Within r²SCAN+rVV10, Ti0.35Si0.33Nb0.32O2.16 glass (remark: a learned potential made the glass) is found to have a vibrational entropy at 300 K of 2.08 k_B per atom and an energy of zero-point motion of 83.2 meV/atom.
Within r2SCAN meta-GGA, glassy Fe0.46Co0.35Hf0.1Zr0.09 (remark: a learned potential made the glass; some cells are partly ordered) is found to have a vibrational entropy at 300 K of 3.84 k_B per atom and an energy of zero-point motion of 33.5 meV/atom.
AlHfSiOxNy glass (Al:Hf:Si = 70:22:8, O:N = 66:34) was studied in r²SCAN+rVV10 (remark: a learned potential made the glass), where its vibrational entropy at 300 K equals 1.74 k_B per atom and its energy of zero-point motion equals 87.8 meV/atom.
Within r²SCAN+rVV10, Ta0.74Al0.16Zr0.1O2.29 glass (remark: a learned potential made the glass) is found to have a vibrational entropy at 300 K of 2.36 k_B per atom and an energy of zero-point motion of 73.9 meV/atom.
Ge0.21Te0.11Se0.68 glass was studied in r²SCAN+rVV10 (remark: a learned potential made the glass), where its vibrational entropy at 300 K equals 5.08 k_B per atom and its energy of zero-point motion equals 26.4 meV/atom.
Ge0.35Sb0.21Te0.13S0.31 glass was studied in r²SCAN+rVV10 (remark: a learned potential made the glass), where its vibrational entropy at 300 K equals 4.64 k_B per atom and its energy of zero-point motion equals 29.5 meV/atom.
In0.41Sn0.36Al0.23O1.68 glass was studied in r²SCAN+rVV10 (remark: a learned potential made the glass), where its vibrational entropy at 300 K equals 2.33 k_B per atom and its energy of zero-point motion equals 70.2 meV/atom.
Ge0.22Te0.55Se0.23 glass was studied in r²SCAN+rVV10 (remark: a learned potential made the glass), where its vibrational entropy at 300 K equals 5.56 k_B per atom and its energy of zero-point motion equals 21.9 meV/atom.
amorphous Ge50Se29Te21 was studied in r²SCAN+rVV10 (remark: a learned potential made the glass), where its vibrational entropy at 300 K equals 5.09 k_B per atom and its energy of zero-point motion equals 24.1 meV/atom.
Within r²SCAN+rVV10, La0.52Al0.48O1.5 glass (remark: a learned potential made the glass) is found to have a vibrational entropy at 300 K of 2.48 k_B per atom and an energy of zero-point motion of 69.0 meV/atom.
Hf0.65Zr0.35Ox glass was studied in r²SCAN+rVV10 (remark: a learned potential made the glass), where its vibrational entropy at 300 K equals 2.39 k_B per atom and its energy of zero-point motion equals 67.6 meV/atom.
Si0.54B0.23Ca0.18Al0.05O1.68 glass was studied in r²SCAN+rVV10 (remark: a learned potential made the glass), where its vibrational entropy at 300 K equals 1.79 k_B per atom and its energy of zero-point motion equals 103 meV/atom.
Within r²SCAN+rVV10, amorphous Si8Te52S40 (remark: a learned potential made the glass) is found to have a vibrational entropy at 300 K of 4.93 k_B per atom and an energy of zero-point motion of 31.1 meV/atom.
In0.72Ga0.12Sn0.09Zn0.07O1.51 glass was studied in r²SCAN+rVV10 (remark: a learned potential made the glass), where its vibrational entropy at 300 K equals 2.66 k_B per atom and its energy of zero-point motion equals 61.8 meV/atom.
amorphous Ti69N31 was studied in r2SCAN meta-GGA (remark: a learned potential made the glass; some cells are partly ordered), where its vibrational entropy at 300 K equals 2.48 k_B per atom and its energy of zero-point motion equals 59.5 meV/atom.
glassy W0.58Ir0.37Fe0.05 was studied in r2SCAN meta-GGA (remark: a learned potential made the glass; some cells are partly ordered), where its vibrational entropy at 300 K equals 4.64 k_B per atom and its energy of zero-point motion equals 25.3 meV/atom.
glassy Fe0.64Si0.2B0.16 was studied in r2SCAN meta-GGA (remark: a learned potential made the glass), where its vibrational entropy at 300 K equals 2.91 k_B per atom and its energy of zero-point motion equals 50.8 meV/atom.
amorphous Al39Si31Hf21Zr9 oxide was studied in r²SCAN+rVV10 (remark: a learned potential made the glass), where its vibrational entropy at 300 K equals 1.86 k_B per atom and its energy of zero-point motion equals 88.2 meV/atom.
Al0.68Mg0.23Si0.09O1.43 glass was studied in r²SCAN+rVV10 (remark: a learned potential made the glass), where its vibrational entropy at 300 K equals 1.66 k_B per atom and its energy of zero-point motion equals 89.4 meV/atom.
Within r²SCAN+rVV10, amorphous Bi50Ti50 oxide (remark: a learned potential made the glass) is found to have a vibrational entropy at 300 K of 2.78 k_B per atom and an energy of zero-point motion of 62.2 meV/atom.
amorphous Zr54Hf27Ti19 oxide was studied in r²SCAN+rVV10 (remark: a learned potential made the glass), where its vibrational entropy at 300 K equals 2.26 k_B per atom and its energy of zero-point motion equals 69.5 meV/atom.
Hf0.5Zr0.31Si0.19O2 glass was studied in r²SCAN+rVV10 (remark: a learned potential made the glass), where its vibrational entropy at 300 K equals 2.23 k_B per atom and its energy of zero-point motion equals 74.8 meV/atom.
amorphous Co65Nb20Si15 was studied in r2SCAN meta-GGA (remark: a learned potential made the glass), where its vibrational entropy at 300 K equals 3.46 k_B per atom and its energy of zero-point motion equals 38.8 meV/atom.
SiLaAlOxNy glass (Si:La:Al = 65:30:5, O:N = 81:19) was studied in r²SCAN+rVV10 (remark: a learned potential made the glass), where its vibrational entropy at 300 K equals 2.02 k_B per atom and its energy of zero-point motion equals 90.1 meV/atom.